Calculated properties

InGaSeTe in P3m1, sheet, 2 layers; PET-MAD-S 1.6+D3(BJ) (machine-learned potential); cleavage energy 0.3 J m-2
GeSeTe in No. 11, two-dimensional crystal, 1 layer; rVV10; cleavage energy 0.5 J m-2
Ag2MoBr6 in No. 148, two-dimensional crystal, 1 layer; r2SCAN+rVV10; cleavage energy 0.2 J m-2
PdBr3 in No. 12, two-dimensional crystal, 1 layer; r2SCAN+D3(BJ)-ATM; cleavage energy 0.3 J m-2
ordered Hf0.4Zr0.6S1.4Se0.6 in No. 8, two-dimensional crystal, 2 layers; r2SCAN+D3(BJ); cleavage energy 0.4 J m-2
HfSTe in No. 156, two-dimensional crystal, 2 layers; r2SCAN+D3(BJ); cleavage energy 0.4 J m-2
V2Te3 in C2/m, sheet, 1 layer; r2SCAN+D3(BJ); cleavage energy 0.4 J m-2
HfBiTe in R-3m, sheet, 4 layers; r2SCAN+D3(BJ); cleavage energy 0.4 J m-2
SbSe2 in C2/m, sheet, 1 layer; rVV10; cleavage energy 0.5 J m-2
HfSnPtSe6 in No. 146, two-dimensional crystal, 1 layer; rVV10; cleavage energy 0.4 J m-2